Calculated properties

| crystal | symmetry | method | result |
|---|---|---|---|
| Sc3Pd4Cu | No. 166 | DFT-r2SCAN | unit cell volume (hexagonal axes, Z = 3) 398.4 Å³ |
| CsCaLaI6 | P312 | PET-MAD-S 1.6 (machine-learned potential) | unit cell volume (Z = 1) 488.7 Å³ |
| Sn3H12GaN | R3m | vdW-DF2 | unit cell volume (hexagonal axes) 821.8 Å³; number of atoms in the cell 51; volume per atom 16.11 Å³ |
| RhPtSn2 | P-3m1 | DFT-r2SCAN | unit cell volume (4 atoms) 78.56 Å³ |